With PBE, we obtain for the sodium beryllium oxide Na₆Be₂O₅ (#2) a ρ of 2.35 g/cc, a signed distance to the hull of all other phases (positive above) of -6 meV/atom and an atomisation energy per atom of 4.01 eV atom⁻¹. When Na6Be2O5 (tetragonal) is measured, the density is 2.38 g/cm³.
With crystal optics for second-harmonic generation (r²SCAN's bands, shifted to HSE06's gap), we obtain for RbPb(CO₃)F (#187) (wavelength: 1064) a birefringence (λ = 1064 nm) of 0.129 and a short-wavelength phase-matching limit of the SHG output of 312 nm.
Calculations on scheelite-type BaMoO₄ (pressure: 3 GPa) with PBEsol yield a computed band gap of 4.0 eV. In experiments on BaMoO4 (scheelite, I41/a) at ambient pressure, the optical gap is 4.3 eV (powder, solid-state synthesis at 900 C, crystallite size 154 nm, UV-Vis absorption).
With r2SCAN, we obtain for Na3Hg6Sn4F23 (P1) a mean atomic volume of 18 Å^3/atom.